Q: What does r2SCAN+rVV10 with HSE06 band edges give for the cubic rubidium chloride (100)/hexagonal barium nickelate (11-20) heterointerface?
A: The valence band lineup (RbCl measured from BaNiO₃) is -0.573 eV and the conduction band lineup (RbCl measured from BaNiO₃) is 2.52 eV.

Task: estimate the r2SCAN+rVV10 with HSE06 band edges result for the orthorhombic Rb₂PtS₂(001)/rhombohedral alumina(11-23) heterointerface, coincidence cell 2.
Answer: valence band lineup (Rb₂PtS₂ measured from Al₂O₃) 2.07 eV and conduction band lineup (Rb₂PtS₂ measured from Al₂O₃) -3.72 eV

Task: estimate the r2SCAN+rVV10 with dielectric-dependent hybrid r2SCAN band edges result for the cubic gallium nitride (100)/cubic boron phosphide (100) heterointerface, coincidence cell 2.
Answer: valence band lineup (GaN measured from BP) -2.24 eV

Task: estimate the r2SCAN+rVV10 with HSE06 band edges result for P3221 SiO2(01-11) on Fm-3m RbH(110).
Answer: valence band lineup (SiO₂ measured from RbH) -5.33 eV and conduction band lineup (SiO₂ measured from RbH) -1.37 eV

Task: estimate the r2SCAN+rVV10 result for the zinc-blende beryllium telluride (110)/tetragonal InGaP₂(100) [zincblende (110)] heterointerface, coincidence cell 2 (remark: not checked against measurements).
Answer: valence band lineup (BeTe measured from InGaP₂) 0.16 eV and conduction band lineup (BeTe measured from InGaP₂) 0.81 eV

Task: estimate the r2SCAN+rVV10 with HSE06 band edges result for Pnma CaZrO3(010) on C2/m Al2O3(100).
Answer: valence band lineup (CaZrO₃ measured from Al₂O₃) -0.17 eV and conduction band lineup (CaZrO₃ measured from Al₂O₃) -1.17 eV

Q: What does HSE give for the chalcopyrite zinc tin antimonide (110)/tetragonal CdZnTe₂(100) [zincblende (110)] heterointerface (remark: not checked against measurements)?
A: The valence band lineup (ZnSnSb₂ measured from CdZnTe₂) is 0.79 eV and the conduction band lineup (ZnSnSb₂ measured from CdZnTe₂) is -0.38 eV.

Q: What does r2SCAN+rVV10 with HSE06 band edges give for the tetragonal hafnium oxide (101)/hexagonal CaIn₂P₂(0001) heterointerface?
A: The valence band lineup (HfO₂ measured from CaIn₂P₂) is -4.12 eV and the conduction band lineup (HfO₂ measured from CaIn₂P₂) is 1.04 eV.

Task: estimate the r2SCAN+rVV10 with HSE06 band edges result for the chalcopyrite magnesium germanium arsenide (110)/chalcopyrite magnesium germanium phosphide (110) heterointerface (remark: not checked against measurements).
Answer: valence band lineup (MgGeAs₂ measured from MgGeP₂) 0.50 eV and conduction band lineup (MgGeAs₂ measured from MgGeP₂) -0.07 eV

Q: What does r2SCAN+rVV10 with HSE06 band edges give for the hexagonal potassium phosphide (10-10)/tetragonal copper gallium diselenide (103) heterointerface?
A: The valence band lineup (K₃P measured from CuGaSe₂) is 0.475 eV and the conduction band lineup (K₃P measured from CuGaSe₂) is -0.0154 eV.

Task: estimate the HSE result for the tetragonal InGaAs₂(112) [zincblende (110)]/tetragonal AlGaAs₂(112) [zincblende (110)] heterointerface, coincidence cell 2 (remark: not checked against measurements).
Answer: valence band lineup (InGaAs₂ measured from AlGaAs₂) 0.38 eV and conduction band lineup (InGaAs₂ measured from AlGaAs₂) -0.80 eV

Q: What does r2SCAN+rVV10 with HSE06 band edges give for P-421m BaS3(100) on Fddd RuAl2(001), fit 2?
A: The valence band lineup (BaS₃ measured from RuAl₂) is -1.46 eV and the conduction band lineup (BaS₃ measured from RuAl₂) is 0.395 eV.

Task: estimate the r2SCAN+rVV10 with HSE06 band edges result for Fm-3m PbS(111) on R-3m GaGeTe(0001).
Answer: valence band lineup (PbS measured from GaGeTe) 0.530 eV

Q: What does r2SCAN+rVV10 with HSE06 band edges give for Fm-3m GeTe(100) on P63/mmc BN(0001)?
A: The valence band lineup (GeTe measured from BN) is 2.55 eV and the conduction band lineup (GeTe measured from BN) is -2.69 eV.

Task: estimate the r2SCAN+rVV10 with HSE06 band edges result for the tetragonal AlGaAs₂(100) [zincblende (110)]/orthorhombic CsS(011) heterointerface.
Answer: valence band lineup (AlGaAs₂ measured from CsS) 0.232 eV and conduction band lineup (AlGaAs₂ measured from CsS) -0.721 eV

Task: estimate the r2SCAN+rVV10 result for the cubic indium phosphide (100)/cubic gallium arsenide (100) heterointerface, coincidence cell 2.
Answer: valence band lineup (InP measured from GaAs) -0.36 eV

Task: estimate the r2SCAN+rVV10 with HSE06 band edges result for Pnma SrZrO3(010) on P21/c As2Se3(010).
Answer: valence band lineup (SrZrO₃ measured from As₂Se₃) -0.90 eV and conduction band lineup (SrZrO₃ measured from As₂Se₃) 2.44 eV

Task: estimate the r2SCAN+rVV10 with HSE06 band edges result for the trigonal zirconium diselenide (0001)/orthorhombic potassium peroxide (110) heterointerface.
Answer: valence band lineup (ZrSe₂ measured from KO) 0.401 eV and conduction band lineup (ZrSe₂ measured from KO) -2.99 eV

Q: What does r2SCAN+rVV10 with HSE06 band edges give for the tetragonal copper zinc germanium sulfide (001)/cubic cesium hexachloroplumbate(IV) (100) heterointerface?
A: The valence band lineup (Cu₂ZnGeS₄ measured from Cs₂PbCl₆) is 1.60 eV and the conduction band lineup (Cu₂ZnGeS₄ measured from Cs₂PbCl₆) is 0.84 eV.

Q: What does r2SCAN+rVV10 with HSE06 band edges give for Pbca PdSe2(001) on I-42m Cu2ZnSiTe4(001)?
A: The valence band lineup (PdSe₂ measured from Cu₂ZnSiTe₄) is -0.19 eV.

Task: estimate the r2SCAN+rVV10 with HSE06 band edges result for the orthorhombic potassium cuprate(III) (010)/orthorhombic AlInN₂(010) [wurtzite (10-10)] heterointerface.
Answer: valence band lineup (KCuO₂ measured from AlInN₂) 0.17 eV and conduction band lineup (KCuO₂ measured from AlInN₂) 0.60 eV

Q: What does r2SCAN+rVV10 with HSE06 band edges give for Pnma Sr2Ge(001) on Cmcm DyCl3(010) (remark: 4f levels left out)?
A: The valence band lineup (Sr₂Ge measured from DyCl₃) is 4.30 eV and the conduction band lineup (Sr₂Ge measured from DyCl₃) is 0.302 eV.

Q: What does r2SCAN+rVV10 with HSE06 band edges give for the pyroxene-type BiGaO₃(100)/tetragonal tristrontium silicate (110) heterointerface, coincidence cell 2?
A: The valence band lineup (BiGaO₃ measured from Sr₃SiO₅) is -1.56 eV and the conduction band lineup (BiGaO₃ measured from Sr₃SiO₅) is -4.23 eV.

Task: estimate the r2SCAN+rVV10 with HSE06 band edges result for the cubic calcium fluoride (110)/cubic silver chloride (110) heterointerface, coincidence cell 3.
Answer: valence band lineup (CaF₂ measured from AgCl) -4.48 eV and conduction band lineup (CaF₂ measured from AgCl) 2.65 eV